- Ni8MgSc3 [R3m]: r2SCAN meta-GGA Drude plasma frequency 3.15 eV, vF,rms 2.98 ×10⁵ m/s, ρλ 15.3 ×10⁻¹⁶ Ω m², ħω_p,min 3.11 eV, highest plasma frequency ωp in any direction 3.22 eV, resistivity–mean free path product along the best axis 14.7 ×10⁻¹⁶ Ω m²
- PrLiGe [P-62m]: r2SCAN meta-GGA Drude plasma frequency 0.53 eV, vF,rms 4.11 ×10⁵ m/s, ρλ 843 ×10⁻¹⁶ Ω m², ħω_p,min 0.34 eV, highest plasma frequency ωp in any direction 0.78 eV, resistivity–mean free path product along the best axis 445 ×10⁻¹⁶ Ω m²
- CuMnLaSi2 [I-4m2]: r2SCAN meta-GGA Drude plasma frequency 3.75 eV, vF,rms 4.82 ×10⁵ m/s, ρλ 18.8 ×10⁻¹⁶ Ω m², ħω_p,min 3.65 eV, highest plasma frequency ωp in any direction 3.95 eV, resistivity–mean free path product along the best axis 15.4 ×10⁻¹⁶ Ω m²
- Ti3AuC [P21/m]: r2SCAN meta-GGA Drude plasma frequency 2.59 eV, vF,rms 2.47 ×10⁵ m/s, ρλ 19.9 ×10⁻¹⁶ Ω m², ħω_p,min 1.82 eV, highest plasma frequency ωp in any direction 3.32 eV, resistivity–mean free path product along the best axis 12.7 ×10⁻¹⁶ Ω m²
- Ga2NbTa3B2 [P3m1]: r2SCAN meta-GGA Drude plasma frequency 3.70 eV, vF,rms 6.01 ×10⁵ m/s, ρλ 22.8 ×10⁻¹⁶ Ω m², ħω_p,min 3.65 eV, highest plasma frequency ωp in any direction 3.80 eV, resistivity–mean free path product along the best axis 20.0 ×10⁻¹⁶ Ω m²
- Ga5Pt3Zr2 [Cmc21]: r2SCAN meta-GGA Drude plasma frequency 3.39 eV, vF,rms 4.39 ×10⁵ m/s, ρλ 20.1 ×10⁻¹⁶ Ω m², ħω_p,min 1.67 eV, highest plasma frequency ωp in any direction 5.07 eV, resistivity–mean free path product along the best axis 9.51 ×10⁻¹⁶ Ω m²
- IrCo2Ti3 [P4/mmm]: r2SCAN meta-GGA Drude plasma frequency 3.34 eV, vF,rms 3.04 ×10⁵ m/s, ρλ 14.5 ×10⁻¹⁶ Ω m², ħω_p,min 2.22 eV, highest plasma frequency ωp in any direction 3.78 eV, resistivity–mean free path product along the best axis 11.4 ×10⁻¹⁶ Ω m²
- Pt2W [Cmcm]: r2SCAN meta-GGA Drude plasma frequency 3.96 eV, vF,rms 4.93 ×10⁵ m/s, ρλ 16.8 ×10⁻¹⁶ Ω m², ħω_p,min 2.50 eV, highest plasma frequency ωp in any direction 5.34 eV, resistivity–mean free path product along the best axis 9.89 ×10⁻¹⁶ Ω m²
- Al5La4Ba [P4/mmm]: r2SCAN meta-GGA Drude plasma frequency 3.03 eV, vF,rms 4.99 ×10⁵ m/s, ρλ 32.3 ×10⁻¹⁶ Ω m², ħω_p,min 2.34 eV, highest plasma frequency ωp in any direction 3.32 eV, resistivity–mean free path product along the best axis 24.4 ×10⁻¹⁶ Ω m²
- Ir2Mg3Ca4 [C2/m]: r2SCAN meta-GGA Drude plasma frequency 3.17 eV, vF,rms 4.31 ×10⁵ m/s, ρλ 22.9 ×10⁻¹⁶ Ω m², ħω_p,min 2.66 eV, highest plasma frequency ωp in any direction 3.49 eV, resistivity–mean free path product along the best axis 18.9 ×10⁻¹⁶ Ω m²
- PtMgLa [P-62m]: r2SCAN meta-GGA Drude plasma frequency 3.21 eV, vF,rms 3.40 ×10⁵ m/s, ρλ 17.8 ×10⁻¹⁶ Ω m², ħω_p,min 2.81 eV, highest plasma frequency ωp in any direction 3.89 eV, resistivity–mean free path product along the best axis 12.2 ×10⁻¹⁶ Ω m²
- Ni6Y12Sb [Im-3]: r2SCAN meta-GGA Drude plasma frequency 1.62 eV, vF,rms 1.69 ×10⁵ m/s, ρλ 36.2 ×10⁻¹⁶ Ω m², current spin polarization 18 %